Computed values

* In3MgSr2 in No. 8: DFT-PBEsol volume 29.1 Å³ per atom
* Ga3AlP2AsSb in No. 25: GFN1-xTB (tight binding) volume 23.7 Å³ per atom